Simulation summary

| compound | symmetry | method | result |
|---|---|---|---|
| rhombohedral CdMgSSe | R3m | PW91 | conventional cell volume (hexagonal axes, 12 atoms) 314.9 Å³; volume per atom 26.24 Å³ |
| rhombohedral RbLaSTe | R3m | WC | conventional cell volume (hexagonal axes) 414.0 Å³; number of formula units Z 3; volume per atom 34.50 Å³ |
| rhombohedral Sc4Cu2AuGa | R-3m | r2SCAN | conventional cell volume (hexagonal axes, 24 atoms) 433.2 Å³ |
| monoclinic CaZn3O4 | Cm | MACE-MPA-0 (machine-learned potential) | conventional cell volume (Z = 2) 219.3 Å³ |